According to HSE06, the (20-1) Mg3Nb2O8 surface (C2/m) (terminated by Mg2O2 over O, from the bulk band edges) has a surface electron affinity of 1.14 eV.
According to HSE06, the (101) LaZnSbO surface (P4/nmm) (terminated by Sb over ZnO, from the bulk band edges) has a surface electron affinity of 3.84 eV.